DFT (r2SCAN) gives La3Au4Ge4 (C2/m) a L* (CIELAB colour) of 75, an a* of 1, a colour coordinate b* of 2 and a chroma C* of 2.